## Pt4NiAg (P4/mmm)
EAM (force field) results
cell volume: 86.42 Å³
number of formula units Z: 1

## Sb2Ga2PAs3 (F-43m)
PET-OMAD-S (machine-learned potential) results
unit cell volume (64 atoms): 1733 Å³

## Pb2Ag2S3 (C2/m, monoclinic)
HSE06 results
unit-cell volume: 357.8 Å³
number of atoms in the cell: 14

## BiAu (P63/mmc, hexagonal)
r2SCAN+rVV10 results
cell volume V: 100.8 Å³
number of formula units Z: 2
volume per atom: 25.21 Å³

## zinc-blende ZnS (F-43m)
Stillinger-Weber (force field) results
conventional cell volume: 158.0 Å³
number of formula units Z: 4
volume per atom: 19.75 Å³

## ordered Ga0.5In0.5 (R-3m, rhombohedral)
MS2 results
unit cell volume (hexagonal axes): 129.6 Å³
number of atoms in the cell: 6

## AlZn8 (I4/mmm, tetragonal)
HSE03 results
conventional cell volume (Z = 2): 278.4 Å³

## AlGaInAs3 (P3m1, trigonal)
GFN1-xTB (tight binding) results
unit-cell volume: 143.1 Å³
number of formula units Z: 1
volume per atom: 23.86 Å³

## Ba4MgO5 (I4/m)
HSE06 results
cell volume (20 atoms): 374.3 Å³

## K4H4O (Cm, monoclinic)
rev-vdW-DF2 results
cell volume: 351.2 Å³
number of formula units Z: 2

## ordered Hf0.5Zr0.5O2 (Cmmm, orthorhombic)
r2SCAN results
volume of the unit cell (12 atoms): 151.7 Å³

## PtSnSe4 (P2/m, monoclinic)
r2SCAN+D3(BJ) results
cell volume (Z = 1): 141.9 Å³

## Pd2O5S (C2/m, monoclinic)
r2SCAN+rVV10 results
volume of the unit cell: 1586 Å³
number of formula units Z: 16
volume per atom: 12.39 Å³

## Ti4C3N (Pm-3m)
BEEF-vdW results
volume of the unit cell (Z = 1): 80.24 Å³

## L12 Rh3Nb
PBE0 results
volume of the conventional unit cell (Z = 1): 56.92 Å³

## Cu2Ni2CoRh (Cm, monoclinic)
PBEsol results
volume of the conventional unit cell: 136.1 Å³
number of formula units Z: 2

## cubic TaC
PBE results
volume of the conventional unit cell (Z = 4): 89.83 Å³

## SbAlP2 (P3m1, trigonal)
PET-OMAD-S (machine-learned potential) results
unit cell volume: 100.7 Å³
number of formula units Z: 1
volume per atom: 25.18 Å³

## ZnB6N6 (P-1)
r2SCAN results
conventional cell volume (Z = 6): 972.7 Å³

## α-ReO2
r2SCAN results
cell volume (Z = 4): 129.8 Å³

## CuYBaTe2Se (Cmc21, orthorhombic)
r2SCAN results
unit cell volume: 722.1 Å³
number of formula units Z: 4

## Zn3CdO4 (P3m1, trigonal)
PBE results
conventional cell volume: 107.2 Å³
number of formula units Z: 1

## CsBaNi4As4 (P4/mmm)
PBE results
unit cell volume (Z = 1): 219.4 Å³

## LiGeSbSe3 (P3m1, trigonal)
r2SCAN+rVV10 results
unit cell volume: 136.7 Å³
number of formula units Z: 1